According to r2SCAN, the Se 3d core level of alpha-GeSe in Pnma (reference: 2H-NbSe2, in space group 194) has a binding energy from the valence band top of 53.78 eV, a binding energy shift of 0.68 eV, an initial state part of the shift of 0.44 eV and a screening part of the shift of 0.23 eV.

According to r2SCAN, the As 3d level in As4 Ga3 In1 in #215 (reference: arsenic, in space group 166) has a binding energy from the valence band top of 40.39 eV, a binding energy shift of -1.31 eV, an initial state part of the shift of -1.55 eV and a screening part of the shift of 0.24 eV.

According to r2SCAN, the O 1s core level of CaWO4 in I41/a (reference: IrO2, in space group 136) has a binding energy from the valence band top of 528.14 eV, a binding energy shift of -1.86 eV, an initial state part of the shift of -3.50 eV and a screening part of the shift of 1.64 eV.

According to HSE06, the P 2p3/2 level in Ba1 Mn2 O14 P4 in #2 has a binding energy from the valence band top of 130.69 eV.

According to HSE06, the Sn 3d5/2 level in Ba2 O8 Sn3 in #12 has a binding energy from the valence band top of 480.99 eV.

At the HSE06 level, the Rh 3d5/2 level in O6 Rh1 Sc1 Sr3 in #167 shows a binding energy from the valence band top of 306.44 eV.

At the HSE06 level, the Se 3d5/2 level in wurtzite MnSe shows a binding energy from the valence band top of 52.25 eV.

At the r2SCAN level, the N 1s level in hexagonal antiperovskite Ba3BiN (reference: TiN, in space group 225) shows a binding energy from the valence band top of 394.37 eV, a binding energy shift of -2.80 eV, an initial state part of the shift of -2.68 eV and a screening part of the shift of -0.12 eV.

At the r2SCAN level, the Ag 3d level in Ag3 S4 Ta1 in #215 (reference: silver, in space group 225) shows a binding energy from the valence band top of 367.95 eV, a binding energy shift of -0.35 eV, an initial state part of the shift of -1.20 eV and a screening part of the shift of 0.85 eV.

According to HSE06, the S 2p3/2 level in Ba4 In2 S5 Te2 in #127 has a binding energy from the valence band top of 159.60 eV.

According to r2SCAN, the Sr 3d level in S1 Se5 Sr6 in #12 (reference: strontium, in space group 225) has a binding energy from the valence band top of 132.38 eV, a binding energy shift of -1.82 eV, an initial state part of the shift of -3.08 eV and a screening part of the shift of 1.26 eV.

According to HSE06, the Th 4f7/2 level in Ni1 Sn1 Th1 in #216 has a binding energy from the valence band top of 330.51 eV.

At the HSE06 level, the O 1s level in zircon-type LuVO4 in #141 shows a binding energy from the valence band top of 526.45 eV.